DFT results

## BiF3 [P63/mmc], at 10 GPa
HSE06 hybrid DFT results
remark: doubtful: two programs disagree under PBEsol
n(193 nm): 2.282
experiment: BiF3 (phase not stated) at ambient pressure: refractive index = 1.74 (at 589 nm)